Computed values

compound, space group, system, method, remark, result
film of MgTe2 (110) on CuInS2 (110), -, -, r²SCAN+rVV10 with HSE06 band edges, -, band offset VBM(film) − VBM(substrate) 0.279 eV; band offset CBM(film) − CBM(substrate) 0.833 eV
BaCaCrF7, P2/c, at 300 K, r²SCAN+U, -, cubic-to-harmonic force ratio in percent at classical thermal displacements 19; percent 4-phonon contribution to τ⁻¹ of heat-carrying phonons 13; percentage of κ_lat carried by phonon coherences 31
Sr3LaAl3TaO12, Amm2, -, r2SCAN, has imaginary modes; without LO-TO splitting, highest optical phonon frequency at Γ 852 cm^-1
Ag2CuAl, P4mm, -, r2SCAN, -, maximum ρλ over the transport axes 11.9 ×10⁻¹⁶ Ω m²
Sn3Ge2Te6, R-3m, -, r²SCAN+rVV10, -, maximum ρλ over the transport axes 48.5 ×10⁻¹⁶ Ω m²
NaTi2SbO6, P4mm, -, r2SCAN, -, ΔHf -2.62 eV/atom
K2Ti4O9, C2/m, temperature: 300, HSE06, -, "lattice thermal conductivity along the most conductive direction at 300 K from the Boltzmann transport equation with HSE06 3.79 W/(m K); HSE06-BTE average κ_lat at 300 K with no isotope scattering 2.28 W/(m K); four-phonon scattering rate normalized to the total rate for heat-carrying phonons at 300 K (BTE at the HSE06 level) 12.0 %; phonon mean free path at 50% cumulative lattice thermal conductivity at 300 K (BTE, HSE06) 3.9 nm; 300 K lattice thermal conductivity (LTC) along a from the Peierls–Boltzmann equation using HSE06 1.05 W/(m K); lattice contribution to the thermal conductivity along b at 300 K (Boltzmann transport, HSE06 hybrid functional) 3.79 W/(m K)"
KAg3ZrSe4, P-43m, +0.8% axial strain in the [110] direction, HSE06, -, lowest optical phonon frequency at Γ (imaginary shown as negative) 39.18 cm^-1
γ-K2CO3, -, "V_C[0], 24-atom cell, chemical potentials of the pure elements", vdW-DF-cx, doubtful: it includes the strain energy of another functional's geometry, defect formation enthalpy ΔHf 6.47 eV
CaP2, P2_1/c, electrons, r²SCAN + SOC, "The undoped crystal's own electrons and holes change the coefficient by 10 μV/K or more up to 10¹⁸ per cm³ at 900 K, and the second set's often at heavier doping and lower temperature too. Those values hang on the gap, and on giving electrons and holes the same relaxation time. r2SCAN usually makes a gap too narrow. HSE06 gives these bands a gap of 1.52 eV", "Seebeck coefficient (1e+18 cm⁻³ doping, 600 K) -662 uV/K; Seebeck coefficient (1e+19 cm⁻³ doping, 600 K) -465 uV/K; Seebeck coefficient (1e+20 cm⁻³ doping, 600 K) -273 uV/K; Seebeck coefficient (1e+21 cm⁻³ doping, 600 K) -114 uV/K"
Cs2CaCdI6, P-3m1, "(10-10) face, 14.3 Å thin film", HSE06, -, average nearest-neighbour interatomic distance 3.224 Å; film thickness measured between the outermost atomic centers 12.24 Å; shortest interatomic contact 2.952 Å
KAlF4, P2_1/m, at 300 kelvin, r2SCAN, -, phonon thermal conductivity in the a direction inside one 100 nm grain 1.5 W/(m K); phonon thermal conductivity in the b direction inside one 100 nm grain 4.5 W/(m K); lattice thermal conductivity along the c axis within a single 100 nm grain 3.9 W/(m K)
m = 4 monophosphate tungsten bronze W2O4(PO4), -, -, r²SCAN+U, has imaginary modes; without LO-TO splitting, highest optical phonon frequency at Γ 1124 cm^-1
Ag2MgO2, R-3m, -, r2SCAN, -, mean atomic volume 12.9 Å^3/atom
KCu3S2, C2/m, -, r²SCANh, -, ΔHf -0.63 eV/atom
RbMgRhCl6, P312, -, r²SCAN+rVV10 shifted to the HSE06 gap, -, "E_onset (direct absorption, α = 1/μm) 3.66 eV; calculated onset–gap separation (E_onset − E_gap) 0.02 eV; E_onset (direct absorption, α = 10/μm) 3.73 eV; direct absorption coefficient at 589 nm 0.00 per μm; maximum theoretical PV efficiency for a 0.5-micrometer-thick absorber (direct absorption only) 0.7 %"
211 MAX phase V2AlC, -, -, r2SCAN, -, Im ε_inter at ħω = 0.5 eV 37; Im ε_inter at ħω = 0.75 eV 25; Im ε_inter at ħω = 1 eV 23; Im ε_inter at ħω = 1.25 eV 20; Im ε_inter at ħω = 1.5 eV 18; Im ε_inter at ħω = 2 eV 14
Mg4PtCu3, P4/mmm, -, HSE06, -, K0 78 GPa
RbKCeBr6, P-31c, -, r²SCAN+rVV10, -, modulus of the bromine nuclear quadrupole coupling e²Qq/h 66.1 MHz; highest nuclear quadrupole resonance frequency of bromine 33.4 MHz
LaPd2GeSi, I4mm, -, r2SCAN, -, mean atoms-in-molecules (AIM) charge on La 1.61 e; mean atoms-in-molecules (AIM) charge on Pd -0.68 e; mean atoms-in-molecules (AIM) charge on Ge -0.35 e; mean atoms-in-molecules (AIM) charge on Si 0.10 e
MnRhGe, Ima2, -, r2SCAN, -, avg. Bader vol. (Mn) 11.4 Å³; avg. Bader vol. (Rh) 17.4 Å³; avg. Bader vol. (Ge) 15.2 Å³
Ce2YN3, Immm, -, r2SCAN, -, EFG tensor eigenvalue Vzz for Y 1.65 ×10²¹ V/m²; EFG asymmetry parameter η at the Y site 0.43
Mg2Cd2TeSe3, C2, N_Te, r²SCAN+rVV10 with HSE06 band edges, further charges may be stable, transition level ε(-1/0) measured from the VBM 0.38 eV; transition level ε(-1/0) measured down from the CBM 2.01 eV
Ta3Si2, P4/mbm, -, r2SCAN, -, width of the hyperbolic frequency range 0.00 eV; avg. Im ε_inter for λ from 800 to 2500 nm 38
LaCrWO6, P-31c, -, r²SCAN+U and HSE06, -, vibrational frequency with the highest IR intensity 430 cm^-1; intensity of the strongest IR band 4096 km/mol; total IR intensity 10488 km/mol; wavenumber of the highest-lying longitudinal polar phonon 743 cm^-1
MoNbS2Se2, P-6m2, -, rVV10, -, lowest optical phonon frequency at Γ (imaginary shown as negative) 22.90 cm^-1
NbOI3, C2, -, r²SCAN+rVV10, -, heat capacity per unit mass at constant volume and 298 K 0.233 J/g·K
Sc2HfInC, P4/mmm, +1.5% axial strain in the [110] direction, HSE06, without LO-TO splitting, highest optical phonon frequency at Γ 554 cm^-1
Pd8SnP2, C2/m, -, r2SCAN, -, "absorption cross section per particle volume (C_abs/V) for a small sphere immersed in water, 400 to 700 nm 21 μm²/μm³; absorption cross section per particle volume (C_abs/V) for a small sphere immersed in water, 700 to 1350 nm 5.5 μm²/μm³"
Rb4CaBr6, R-3c, electrons, r²SCAN + SOC, -, highest power factor normalised by the relaxation time at 300 K 2.5 ×10¹⁰ W/(m K² s); highest power factor normalised by the relaxation time at 600 K 6.9 ×10¹⁰ W/(m K² s); highest power factor normalised by the relaxation time at 900 K 12 ×10¹⁰ W/(m K² s)
Ba3Mn2ScO9, P6_3/mmc, at 600 kelvin, r²SCAN+U, -, lattice thermal conductivity (κl) along [100] 1.9 W/(m K); κ_lat (b axis) 1.9 W/(m K); κph ∥ c 2.3 W/(m K)
RhPdZnIn, F-43m, -, r2SCAN, -, real part of the dielectric constant at a wavelength of 633 nm -4.3; ε″(633 nm) 15